* Sr2MgRhO6 (I4/m): r²SCAN largest sphere-integrated spin magnetic moment 1.21 Bohr magnetons
* C10H28Co2N2O18 (#2): r²SCAN+U+rVV10 modulus of rigidity 15.0 GPa, Young modulus 38.3 GPa, Poisson's ratio 0.28, theoretical density 2.04 g/cm³, K 25.8 GPa, universal elastic anisotropy index 1.4